r2SCAN meta-GGA gives Mn6Ge [P-1] a site magnetic moment (max.) of 3.64 Bohr magnetons, a saturation magnetisation μ_0M_s of 0.00 T, an absolute value of the spin polarization at EF of 0.00 % and an energy of the lowest non-ferromagnetic order relative to the ferromagnetic state of -174 meV per magnetic atom.
r2SCAN meta-GGA predicts that tetragonal Au1 O6 Ru2 Y1 [P4/nbm] has a site magnetic moment (max.) of 0.73 Bohr magnetons, a saturation magnetisation μ_0M_s of 0.00 T and an energy of the lowest non-ferromagnetic order relative to the ferromagnetic state of -67 meV per magnetic atom.